DFT results

DFT-r2SCAN gives a (331) slab of AcOF (F-43m, cubic) a surface energy per unit area of 0.81 J/m^2.